| Formula | Space group | Case | Functional | Remark | Result |
|---|---|---|---|---|---|
| cubic Nb6AlTe | Pm-3 | - | DFT-r2SCAN | - | atomic volume 18 Å3/atom |
| CeO | Fm-3m | - | DFT-r2SCAN | the magnetic order is undecided | max. atomic moment 0.72 μB; saturation magnetic polarisation J_s 0.00 T; abs(P(E_F)) 0.00 % |
| jokokuite (MnSO4·5H2O) | - | - | r²SCAN+U+rVV10 | - | Pugh's ductility index (B/G) 2.45; speed of sound (longitudinal) 5.17 km s⁻¹; S-wave velocity V_S 2.66 km s⁻¹; average speed of sound 2.98 km s⁻¹; θ_Debye 431 K; minimum lattice thermal conductivity 1.4 W/m-K |
| triclinic C9H7P3 | P-1 | - | rVV10 | - | atomic volume 13 Å3/atom |
| tetragonal CaIn | I4/mmm | - | DFT-r2SCAN | - | 298 K rms displacement ⟨u_c²⟩^(1/2) of calcium atoms 0.123 Å; root mean square atomic displacement (Ca, ⊥ c, 298 K) 0.112 Å; 298 K rms displacement ⟨u_c²⟩^(1/2) of indium atoms 0.124 Å; root mean square atomic displacement (In, ⊥ c, 298 K) 0.114 Å |
| Mg4Ti5NbO16 | P1 | - | r²SCANh | - | max. atomic moment 0.52 μB; saturation magnetic polarisation J_s 0.00 T; min(E_non-FM) − E_FM -2 meV per magnetic atom |
| monoclinic hafnium oxide | - | Zr on the Hf site adjacent to a vacancy on the O sublattice (Zr_Hf–V_O) | PBE0 | - | charge-state transition level (2+/1+) referenced to the VBM 3.96 eV; charge-state transition level (1+/0) referenced to the VBM 4.40 eV; charge-state transition level (0/1-) referenced to the VBM 5.55 eV; charge-state transition level (1-/2-) referenced to the VBM 5.98 eV |
| triclinic In2AlGaTe4 | P1 | - | PET-OMAD-S (machine-learned potential) | - | incompressibility 21 GPa |
| HfRhGa | P-62m | (10-10) surface, ending in half a plane of Ga over HfRhGa | DFT-r2SCAN | - | electron work function 4.4 eV |
| triclinic C4H8N10O6 | P-1 | - | r²SCAN+rVV10 shifted to the HSE06 gap | - | static index of refraction (electronic only) 1.83; high-frequency relative permittivity 3.35; refractive index at a wavelength of 589 nm 1.90; birefringence in the long-wavelength limit 0.368; 589 nm birefringence 0.407; Abbe's number 13 |
| Ti4GaGe7 | C2 | Al substituting for Ge (site 1 of 5), 1 in 28 | SOGGA | doubtful: it includes the strain energy of another functional's geometry | energy of substitution 0.2 eV |
| Mg3MoN4 | C2/m | electrons | r²SCAN + SOC | - | Seebeck coefficient at 900 K and a carrier concentration of 1e+18 cm⁻³ -739 μV K⁻¹; Seebeck coefficient at 900 K and a carrier concentration of 1e+19 cm⁻³ -541 μV K⁻¹; Seebeck coefficient at 900 K and a carrier concentration of 1e+20 cm⁻³ -344 μV K⁻¹; Seebeck coefficient at 900 K and a carrier concentration of 1e+21 cm⁻³ -158 μV K⁻¹ |
| orthorhombic Cu2GeSeS2 | Imm2 | - | DFT-r2SCAN | - | ⟨q_Bader⟩(Cu) 0.52 e; ⟨q_Bader⟩(Ge) 1.14 e; ⟨q_Bader⟩(Se) -0.57 e; ⟨q_Bader⟩(S) -0.81 e |
| rhombohedral MnIn3O6 | R-3 | - | r²SCAN+U | - | Curie temp. 51 K; MFA critical temperature T_c 72 K; paramagnetic Curie–Weiss temperature 63 K; spin-wave bandwidth 20 meV; magnon stiffness constant D 34 meV Å²; A_exch 0.44 pJ/m |
| Ca2Al3O5(OH)3 | Cmce | - | DFT-r2SCAN | - | density-of-states mass of conduction electrons 0.44 m0; effective density of states in the conduction band at 300 K 7.4e+18 cm^-3; CB1–CB2 separation 1.07 eV; valence-band hole effective mass 8.1 m0; density of states effective mass of holes 5.9 m0; effective density of states at the valence band edge at 300 K 3.6e+20 cm^-3 |
| orthorhombic Zr2CN | Pmmn | - | DFT-r2SCAN | - | mass density 6.881 g/cm³; avg. NN distance r_NN 2.304 Å; a 3.290 Å; b 4.639 Å; c-axis lattice parameter 6.592 Å; average of the 6 shortest interatomic distances from the Zr site 2.326 Å |
| γ′-trinickel aluminide | - | - | DFT-r2SCAN | - | atomic volume 11 Å3/atom |
| parawollastonite (calcium metasilicate) | - | (10-2) facet, outermost layer O (out of Ca2O), subsurface 2 Ca (out of Ca2O) and O, from the bulk band edges | DFT-r2SCAN | - | surface electron affinity 0.5 eV |
| trigonal WSeS (tungsten sulfoselenide) | P-3m1 | (0001) facet | band alignment in G0W0 (on r²SCAN's bands) | about 0.7 eV more on a face of like energy | surface ionization energy (G0W0) 4.68 eV; surface electron affinity from one-shot GW 3.69 eV |
| PtAg5 | P-62m | (0001) surface | DFT-r2SCAN | on the PtAg2 side of (0001), nearest to Pt | activation barrier E_a for H2S(ads) dissociation calculated with the r2SCAN functional 0.23 eV; r2SCAN transition-state energy for H2S dissociation -0.323 eV |
| ZnTe (zinc telluride) | - | diffusion of interstitial He, zinc-blende, charge state 0 | RPA+ on r²SCAN's orbitals | this method missed its lab check | activation energy for 3D migration 0.59 eV |
| CaRh4As2 | P42/mnm | - | DFT-r2SCAN | - | real part ε_1 of the complex permittivity for 633 nm light -8.0; imaginary permittivity ε″ at 633 nm 29 |
| monoclinic Pb3Te2Cl2 | C2/m | - | r²SCAN+rVV10 | - | 6s orbital population per Pb atom (occupied states) 2.0; normalized first moment of the occupied Pb 6s projected density of states about the VBM -7.49 eV; 6p orbital population per Pb atom (occupied states) 1.6; 5s orbital population per Te atom (occupied states) 1.8; normalized first moment of the occupied Te 5s projected density of states about the VBM -10.50 eV; 5p orbital population per Te atom (occupied states) 4.4 |
| Zn2TeO5 | C2/c | - | QSGW | - | QSGW direct band gap 5.37 eV |
| orthorhombic KAuHg | Pnma | - | DFT-r2SCAN | - | mass density 8.75 g/cm³; signed distance to the hull of all other phases (positive above) -10 meV/atom; E_coh 1.92 eV/atom; DOS(E_F) 0.25 per eV per atom |
| Ca3Si2As4 | C2/c | - | DFT-r2SCAN | - | incompressibility 52 GPa |
| triclinic C12H12CdI2N6 | P-1 | - | r²SCAN + SOC | - | valence-band spin-splitting energy 0.00 meV; linear spin-splitting coefficient for holes 0.00 eV Å; spin splitting of the conduction band 0.00 meV; conduction-band spin-splitting coefficient α 0.00 eV Å |
| LiNb6Cl19 | Pmma | Li vacancy, in the growth that favours it most | r²SCAN+rVV10 with HSE06 band edges | - | midgap formation energy 0.46 eV |
| cubic RhSi2 | Fm-3m | - | DFT-r2SCAN | - | mass density 5.88 g/cm³; signed distance to the hull of all other phases (positive above) 79 meV/atom; E_coh 5.42 eV/atom; DOS(E_F) 0.32 per eV per atom |
| tetragonal Mg4MnTe4Se | I-4 | - | DFT-HSE06 | - | computed direct gap E_g^dir 3.14 eV; mass density 3.86 g/cm³; signed distance to the hull of all other phases (positive above) 9 meV/atom |
| Zr0.75Y0.25B12 | Fm-3m | random mixed crystal | DFT-r2SCAN | - | atomic volume 8 Å3/atom |
| tetragonal BaMoO4 (barium molybdate) | I4_1/amd | (100) facet, outermost layer O, subsurface BaMoO2, from the bulk band edges | DFT-r2SCAN | - | surface ionization potential (IP) 7.7 eV |